First-principles data

Cu₂CdGeS₄ (space group Aem2) was studied in WC (remark: doubtful: it includes the strain energy of another functional's geometry), where its energy relative to the I-42m order equals 24.25 meV/atom.
Within HSE06, Ga₄SnSb₂Te (space group Fmm2) (ordered, space group Fmm2) (remark: doubtful: it includes the strain energy of another functional's geometry) is found to have an energy relative to the I-42m order of 15.87 meV/atom.
Within r²SCAN, BeHgGe₂As₄ (space group P1) is found to have an energy relative to the I-42m order of 12.18 meV/atom.